Crystal & Symmetry & Case & Method & Surface energy [J m-2] \\
\hline
Lu2CdSe4 & Pnma & (100) surface & r²SCAN+rVV10 & 0.73 \\